First-principles data

1. NbHfLuO₆ (space group P3̄1c, trigonal): SevenNet-0 (machine-learned potential) formation enthalpy -3.2 eV per atom
2. NiP₂Se₇ (space group C2/m, monoclinic): r2SCAN+rVV10 formation enthalpy -0.1 eV per atom
3. BaAlSnH (space group P3m1): GGA-PBEsol formation enthalpy -0.5 eV per atom
4. ZnNiAuLa (space group R3m, rhombohedral): TM formation enthalpy -0.4 eV per atom
5. In₂GaZnAu₄Ba₂ (space group C222, orthorhombic): GGA-PBEsol formation enthalpy -0.5 eV per atom
6. zircon-type tantalum orthoborate: r2SCAN+rVV10 formation enthalpy -3.0 eV per atom
7. NbSbO4 (space group Pnna): r²SCAN formation enthalpy -2.3 eV per atom
8. TaW7 (space group P4/mmm): LAK (remark: doubtful: it includes the strain energy of another functional's geometry) formation enthalpy 0.0 eV per atom
9. Al₂RuNi (space group I4̄m2, tetragonal): r2SCAN+rVV10 formation enthalpy -0.5 eV per atom
10. BiMgLi₃Se (space group R3m, rhombohedral): r2SCAN+rVV10 formation enthalpy -0.9 eV per atom
11. Al₅PtFe₄ (space group P4/mmm, tetragonal): WC (remark: doubtful: it includes the strain energy of another functional's geometry) formation enthalpy -0.5 eV per atom
12. ordered GaP₀.₅As₀.₅ (space group R3̄m, rhombohedral): PET-OMAD-S (machine-learned potential) formation enthalpy -0.2 eV per atom
13. SnCdAuCuTe₄ (space group I4̄, tetragonal): LDA formation enthalpy -0.1 eV per atom
14. dicalcium ferrite (Ca₂Fe₂O₅) (space group Pnma, orthorhombic): LDA formation enthalpy -2.3 eV per atom [observed: formation enthalpy -2124.2 kJ/mol (298 K)]
15. In4NAs2Sb (space group I-4): r²SCAN formation enthalpy -0.2 eV per atom
16. Ag₄CaBaGe₄ (space group P4/mmm, tetragonal), (1+1) SL: r²SCAN formation enthalpy -0.3 eV per atom